Compound; Space group; Case; Theory; Remark; (0/+) defect level above the top of the valence band [eV]
wurtzite gallium(III) nitride; P6₃mc, no. 186; S-on-N substitution complexed with a Sn-on-Ga substitution; r2SCAN; at or just beyond a band edge in HSE06; 2.63